Calculated properties

## GeSi2 [P-3m1], -2.4% biaxial strain in the (0001) plane
r2SCAN0 results
theoretical band gap: 1.41 eV

## Ta5VFe4 [P4/mmm]
r²SCAN results
mean Bader basin volume (Ta): 15.5 Å³
mean Bader basin volume (V): 12.1 Å³
mean Bader basin volume (Fe): 14.2 Å³